Simulation summary

Formula	Space group	Method	Remark	Magnetic moment [μB per formula unit]
MgCrSF5	P-1	r2SCAN+U	-	0.00
HfS2	R-3m	r2SCAN+rVV10	-	0.00
tetragonal Ta2FeB2	P4/mbm	DFT (r2SCAN)	-	0.00
trigonal Mn2Ag15O3	P-3m1	DFT (r2SCAN)	-	0.00
YFe6Al6	Immm	DFT (PBE)	-	10.02
tetragonal Ru7Pt	P4/mmm	vdW-DF	another spin order may be lower	2.63
monoclinic Li5Mn2Fe3O10	C2/c	r2SCAN+U	-	0.00
tetragonal KMnFeAs2	P4_2/mmc	DFT (r2SCAN)	-	0.00